Simulation summary

Ba3SrS4 (Cmmm) by r²SCAN+rVV10 => vibrational entropy S_vib at T = 50 K 38.4 J/(mol K), vibrational entropy S_vib at T = 100 K 113.6 J/(mol K), vibrational entropy S_vib at T = 200 K 228.0 J/(mol K), vibrational entropy S_vib at T = 298 K 302.4 J/(mol K), vibrational entropy S_vib at T = 600 K 439.2 J/(mol K), vibrational entropy S_vib at T = 1000 K 540.0 J/(mol K)
Ca2RhSnO6 (P21/c) by r2SCAN => vibrational entropy S_vib at T = 50 K 8 J/(mol K), vibrational entropy S_vib at T = 100 K 40 J/(mol K), vibrational entropy S_vib at T = 200 K 121 J/(mol K), vibrational entropy S_vib at T = 298 K 192 J/(mol K), vibrational entropy S_vib at T = 600 K 345 J/(mol K), vibrational entropy S_vib at T = 1000 K 467 J/(mol K)
BaIn2Se4 (No. 97) by r²SCAN+rVV10 => vibrational entropy S_vib at T = 50 K 55.3 J/(mol K), vibrational entropy S_vib at T = 100 K 130.2 J/(mol K), vibrational entropy S_vib at T = 200 K 233.1 J/(mol K), vibrational entropy S_vib at T = 298 K 298.9 J/(mol K), vibrational entropy S_vib at T = 600 K 418.6 J/(mol K), vibrational entropy S_vib at T = 1000 K 507.5 J/(mol K)
Zr2NiAs2 (No. 194) by r2SCAN => vibrational entropy S_vib at T = 50 K 13.5 J/(mol K), vibrational entropy S_vib at T = 100 K 50.0 J/(mol K), vibrational entropy S_vib at T = 200 K 114.0 J/(mol K), vibrational entropy S_vib at T = 298 K 158.5 J/(mol K), vibrational entropy S_vib at T = 600 K 242.5 J/(mol K), vibrational entropy S_vib at T = 1000 K 305.5 J/(mol K)
MgMnGa4Se8 (C2) by r²SCAN+rVV10 => vibrational entropy S_vib at T = 50 K 67 J/(mol K), vibrational entropy S_vib at T = 100 K 182 J/(mol K), vibrational entropy S_vib at T = 200 K 368 J/(mol K), vibrational entropy S_vib at T = 298 K 494 J/(mol K), vibrational entropy S_vib at T = 600 K 731 J/(mol K), vibrational entropy S_vib at T = 1000 K 907 J/(mol K)
La2Ti2O7 (P21) by r2SCAN => vibrational entropy S_vib at T = 50 K 16 J/(mol K), vibrational entropy S_vib at T = 100 K 58 J/(mol K), vibrational entropy S_vib at T = 200 K 148 J/(mol K), vibrational entropy S_vib at T = 298 K 227 J/(mol K), vibrational entropy S_vib at T = 600 K 393 J/(mol K), vibrational entropy S_vib at T = 1000 K 527 J/(mol K)
Sr2Ru7O18 (P-1) by r2SCAN => vibrational entropy S_vib at T = 50 K 32 J/(mol K), vibrational entropy S_vib at T = 100 K 119 J/(mol K), vibrational entropy S_vib at T = 200 K 316 J/(mol K), vibrational entropy S_vib at T = 298 K 497 J/(mol K), vibrational entropy S_vib at T = 600 K 899 J/(mol K), vibrational entropy S_vib at T = 1000 K 1226 J/(mol K)
Ca2P2S6 (No. 14) by r2SCAN => vibrational entropy S_vib at T = 50 K 24 J/(mol K), vibrational entropy S_vib at T = 100 K 83 J/(mol K), vibrational entropy S_vib at T = 200 K 191 J/(mol K), vibrational entropy S_vib at T = 298 K 271 J/(mol K), vibrational entropy S_vib at T = 600 K 430 J/(mol K), vibrational entropy S_vib at T = 1000 K 554 J/(mol K)